| crystal | space group | theory | result |
|---|---|---|---|
| NaSi2N3 | No. 36 | r2SCAN | unit cell volume (24 atoms) 253.0 Å³ |
| TlY2Cl7 | No. 146 | HSE06 | unit cell volume (hexagonal axes, Z = 3) 912.9 Å³ |
| NO2F | No. 41 | r2SCAN+rVV10 | volume of the unit cell 242.6 Å³; number of formula units Z 4 |
| EuMg2H6 | No. 123 | r2SCAN | unit-cell volume 110.5 Å³; number of formula units Z 1 |
| MgAl2GeO6 | No. 146 | rigid-ion Morse (force field) | unit-cell volume (hexagonal axes, Z = 3) 272.6 Å³ |
| Hf2ZrNbN4 | No. 119 | RPBE | unit-cell volume 188.1 Å³; number of formula units Z 2 |
| CaZnSi | No. 194 | MACE-MPA-0 (machine-learned potential) | unit-cell volume 128.0 Å³; number of atoms in the cell 6; volume per atom 21.34 Å³ |
| fluorite-type LaH2 | No. 225 | r2SCAN-L | unit cell volume (Z = 4) 179.1 Å³ |
| C10H10N8 | P21/c | r2SCAN+rVV10 | volume of the unit cell (56 atoms) 513.0 Å³; volume per atom 9.160 Å³ |
| TaZrCGe | No. 187 | HSE12s | unit cell volume (8 atoms) 120.4 Å³ |
| WSe3 | Pbca | PBE | volume of the unit cell (32 atoms) 1068 Å³; volume per atom 33.39 Å³ |
| Li3MnCrO5 | No. 12 | r2SCAN+U | conventional cell volume (40 atoms) 338.0 Å³ |
| B19 TiPt | Pmma | PET-OMat-S (machine-learned potential) | cell volume V 62.68 Å³; number of atoms in the cell 4 |
| Mg3Mn2N4 | C2/m | r2SCAN | unit-cell volume (36 atoms) 380.9 Å³ |
| K2ScAlF4Cl4 | No. 139 | SG4 | conventional cell volume (Z = 2) 485.2 Å³ |
| Mg2TlGa | F-43m | r2SCAN | unit-cell volume 361.2 Å³; number of atoms in the cell 16 |
| TiNb2Cr | No. 123 | HSE06 | unit cell volume 64.20 Å³; number of formula units Z 1 |
| CeCuO3 | R-3c | r2SCAN | unit cell volume (hexagonal axes) 342.7 Å³; number of formula units Z 6; volume per atom 11.42 Å³ |
| Cs2BrClF8 | No. 71 | r2SCAN | unit cell volume 458.9 Å³; number of formula units Z 2; volume per atom 19.12 Å³ |
| Gd2MnIrB4 | No. 11 | r2SCAN+rVV10 | unit cell volume (16 atoms) 199.8 Å³; volume per atom 12.49 Å³ |
| Sc2MnAlO6 | No. 123 | LDA | volume of the unit cell 93.50 Å³; number of formula units Z 1 |
| La8As3Se5 | R-3m | r2SCAN+rVV10 | unit cell volume (hexagonal axes) 1374 Å³; number of formula units Z 3 |
| KSbO3-type Bi3Cr3O11 | - | r2SCAN+U | cell volume V 770.4 Å³; number of formula units Z 4 |
| Zr2S | No. 194 | GFN1-xTB (tight binding) | volume of the conventional unit cell 148.8 Å³; number of atoms in the cell 6 |